Within r²SCAN+rVV10 shifted to the HSE06 gap, C16H12N2S2 (space group P21/m) is found to have a calculated absorption onset relative to the band gap of 0.00 eV, an E_onset (direct absorption, α = 10/μm) of 2.61 eV, an α_direct at λ = 589 nm of 0.00 per μm and a photovoltaic efficiency limit of a 0.5 μm film from direct optical transitions of 13.2 %. NbNaRb2Te4 (space group I-42m) was studied in r²SCAN+rVV10 shifted to the HSE06 gap, where its calculated absorption onset relative to the band gap equals 0.02 eV, its E_onset (direct absorption, α = 10/μm) equals 2.03 eV, its α_direct at λ = 589 nm equals 13 per μm and its photovoltaic efficiency limit of a 0.5 μm film from direct optical transitions equals 30.1 %. Within r²SCAN+rVV10 shifted to the HSE06 gap, IrO9Se3 (space group Cc) is found to have a calculated absorption onset relative to the band gap of 0.09 eV, an E_onset (direct absorption, α = 10/μm) of 1.07 eV, an α_direct at λ = 589 nm of 14 per μm and a photovoltaic efficiency limit of a 0.5 μm film from direct optical transitions of 28.6 %. Within r²SCAN+rVV10 shifted to the HSE06 gap, Li2SeI6 (space group R-3) is found to have a calculated absorption onset relative to the band gap of 0.01 eV, an E_onset (direct absorption, α = 10/μm) of 2.44 eV, an α_direct at λ = 589 nm of 0.00 per μm and a photovoltaic efficiency limit of a 0.5 μm film from direct optical transitions of 16.0 %.